Computed values

At the r2SCAN level, CsAcO2 in R-3m shows a m*_DOS (electrons) of 1.3 m_e, an effective density of states for electrons at T = 300 K of 3.6e+19 cm⁻³, a CB1–CB2 separation of 2.48 eV, a mh* of 1.1 m_e, a density-of-states mass md* for holes of 3.5 m_e and a Nv at 300 K of 1.7e+20 cm⁻³. According to r2SCAN, Na3YNp2S6 in #12 has a m*_DOS (electrons) of 0.72 m_e, an effective density of states for electrons at T = 300 K of 1.5e+19 cm⁻³, a CB1–CB2 separation within the CBM spin channel of 0.46 eV, an energy separation to the opposite-spin conduction band minimum of 0.41 eV, a mh* of 1.4 m_e and a density-of-states mass md* for holes of 1.9 m_e.